Computed values

When stishovite (silica) is calculated with GGA-PBEsol, the unit cell volume (Z = 2) is 47.19 Å³ and the volume per atom is 7.864 Å³.
When monoclinic Er<sub>3</sub>ScS<sub>6</sub> in No. 11 is calculated with HSE, the unit cell volume is 430.8 Å³ and the number of formula units Z is 2.
When tetragonal LaTi<sub>2</sub>Bi<sub>2</sub>O<sub>2</sub> in No. 129 is calculated with r²SCAN+rVV10, the unit cell volume (Z = 2) is 291.3 Å³ and the volume per atom is 20.81 Å³.
We ran r²SCAN+rVV10 on NbVS4 in Pmma and found that its unit cell volume (Z = 6) is 678.2 Å³.
We ran r²SCAN on orthorhombic LiNpTiS<sub>4</sub> in No. 74 and found that its unit cell volume (Z = 4) is 619.6 Å³ and its volume per atom is 22.13 Å³.
When RbTlSe in P3m1 is calculated with r²SCAN+rVV10, the unit cell volume (3 atoms) is 108.4 Å³ and the volume per atom is 36.15 Å³.
We ran r²SCAN+rVV10 on AgIn3Te4 in P-4m2 and found that its unit cell volume (8 atoms) is 298.2 Å³.
We ran GGA-PBEsol on tetragonal Zr<sub>5</sub>Se<sub>4</sub> in No. 87 and found that its unit cell volume is 385.7 Å³ and its number of atoms in the cell is 18.
When cubic lead titanate is calculated with r²SCAN, the unit cell volume is 60.95 Å³ and the number of atoms in the cell is 5.
When trigonal ordered Ge<sub>0.75</sub>Si<sub>0.25</sub> in No. 156 is calculated with MACE-MPA-0 (machine-learned potential), the unit cell volume is 90.69 Å³ and the number of atoms in the cell is 4.
We ran r²SCAN on tetragonal Cs<sub>2</sub>Ba<sub>2</sub>PAs in No. 99 and found that its unit cell volume is 266.5 Å³, its number of atoms in the cell is 6 and its volume per atom is 44.42 Å³.
When hexagonal CaCo<sub>3</sub>B<sub>2</sub> in No. 191 is calculated with MS-PBEl, the unit cell volume is 64.06 Å³ and the number of formula units Z is 1.
We ran GGA-PBEsol on tetragonal ZrPt<sub>4</sub>Au<sub>4</sub> in No. 139 and found that its unit cell volume is 293.2 Å³, its number of formula units Z is 2 and its volume per atom is 16.29 Å³.
When hexagonal Mg<sub>3</sub>HgO<sub>4</sub> in No. 187 is calculated with HSE, the unit cell volume is 103.7 Å³ and the number of formula units Z is 1.
When cubic Ra<sub>2</sub>MgPoO<sub>6</sub> in No. 225 is calculated with r²SCAN, the unit cell volume is 597.6 Å³ and the number of atoms in the cell is 40.
When orthorhombic HfRhGe in No. 62 is calculated with r²SCAN, the unit cell volume (Z = 4) is 196.1 Å³.
When trigonal TiNbC in No. 156 is calculated with GGA-PBE, the unit cell volume is 41.01 Å³ and the number of atoms in the cell is 3.
We ran PET-OMat-S+D3(BJ) (machine-learned potential) on tetragonal HfZrSi<sub>2</sub>O<sub>8</sub> in No. 119 and found that its unit cell volume is 262.0 Å³, its number of formula units Z is 2 and its volume per atom is 10.92 Å³.
We ran HSEsol+SOC on Ti₂WNbRu₄ in P4/mmm and found that its unit cell volume (Z = 1) is 115.2 Å³ and its volume per atom is 14.40 Å³.
We ran MACE-MPA-0+D3(BJ) (machine-learned potential) on monoclinic Mg<sub>2</sub>CdSn<sub>5</sub>O<sub>8</sub> in No. 6 and found that its unit cell volume is 273.6 Å³ and its number of atoms in the cell is 16.
We ran r²SCAN on trigonal Pt<sub>2</sub>Au in No. 164 and found that its unit cell volume is 47.88 Å³ and its number of atoms in the cell is 3.
We ran r²SCAN on Rb4RhO5 in I4 and found that its unit cell volume (20 atoms) is 395.2 Å³.
We ran r²SCAN+SOC on bcc tungsten and found that its unit cell volume is 31.85 Å³ and its number of atoms in the cell is 2.
We ran r²SCAN on VPtAl in F-43m and found that its unit cell volume is 200.6 Å³, its number of atoms in the cell is 12 and its volume per atom is 16.71 Å³.
We ran AM05 on cubic Rh<sub>2</sub>Sb in No. 225 and found that its unit cell volume (Z = 4) is 217.2 Å³.
We ran r²SCAN on PbScAlSnO6 in R3 and found that its unit cell volume (hexagonal axes) is 361.5 Å³ and its number of atoms in the cell is 30.
We ran HSE on tetragonal TiNi<sub>6</sub>Ge in No. 123 and found that its unit cell volume (8 atoms) is 89.22 Å³.
We ran GGA-PBEsol on NbZr2TiN2 in Amm2 and found that its unit cell volume is 170.1 Å³, its number of atoms in the cell is 12 and its volume per atom is 14.17 Å³.
When tetragonal PdPt<sub>4</sub>Ag<sub>4</sub> in No. 139 is calculated with SG4, the unit cell volume (18 atoms) is 278.8 Å³.
When cubic Ba<sub>4</sub>Cu<sub>3</sub>TiO<sub>9</sub> in No. 223 is calculated with r²SCAN+U, the unit cell volume (34 atoms) is 491.6 Å³.
When monoclinic Hf<sub>2</sub>AlN in No. 12 is calculated with GGA-PBEsol, the unit cell volume is 123.8 Å³ and the number of formula units Z is 2.
We ran PET-MAD-S 1.6 (machine-learned potential) on Pd9AlIn2 in Immm and found that its unit cell volume (24 atoms) is 372.8 Å³ and its volume per atom is 15.53 Å³.